First-principles data

compound  symmetry  case  functional  remark  result
Ca4CuGa3  Pmm2, orthorhombic  -  DFT (r2SCAN)  -  Ca-3d N(E_F) per eV per Ca atom 0.41; Cu-3d N(E_F) per eV per Cu atom 0.097; Ga-4s N(E_F) per eV per Ga atom 0.021; Ga-4p N(E_F) per eV per Ga atom 0.66
barium monogermanide  Cmcm, orthorhombic  electrons in the conduction band  r²SCAN+SOC  The undoped crystal's own electrons and holes change the coefficient by 10 μV/K or more up to 10²¹ per cm³ at 300 K, up to 10²¹ at 600 K and up to 10²¹ at 900 K, and the second set's often at heavier doping and lower temperature too. Those values hang on the overlap, and on giving electrons and holes the same relaxation time. r2SCAN can close a real gap. HSE06 gives these bands no gap  Seebeck coefficient at 300 K and a carrier concentration of 1e+18 cm⁻³ -9 μV/K; Seebeck coefficient at 300 K and a carrier concentration of 1e+19 cm⁻³ -9 μV/K; Seebeck coefficient at 300 K and a carrier concentration of 1e+20 cm⁻³ -11 μV/K; Seebeck coefficient at 300 K and a carrier concentration of 1e+21 cm⁻³ -19 μV/K
Cs2AgAuBr2Cl4  I4/mmm, tetragonal  -  hybrid DFT (HSE06)  -  calculated direct band gap 1.10 eV; calculated energy gap including spin-orbit interaction 1.03 eV; calculated minimum direct band gap with spin-orbit coupling 1.15 eV
LiAg5Br6  P3m1, trigonal  -  HSE06 with spin-orbit coupling  -  calculated band gap E_g 2.24 eV
PbMn2I6  C2/m  neutral Pb-on-I antisite (next to 1 Mn and 2 Pb), 36-atom cell, from the pure elements  HSE06+D3(BJ)  doubtful: it includes the strain energy of another functional's geometry  E_f 3.57 eV
Sr2Ca(PO4)2  R-3m, rhombohedral  -  DFT (r2SCAN)  -  calculated band gap E_g 6.36 eV
KCdUCl6  P-31c  -  r²SCAN+U  -  spin splitting between the valence band edges 3.17 eV; fully spin-polarised energy range at the bottom of the conduction band 0.08 eV
Amm2 BaTiO3(100) on an I-42m Cu2CdGeTe4(001) substrate  -  -  r²SCAN+rVV10 with HSE06 band edges  -  valence band offset of BaTiO3 with respect to Cu2CdGeTe4 -2.95 eV; conduction band offset of BaTiO3 with respect to Cu2CdGeTe4 0.04 eV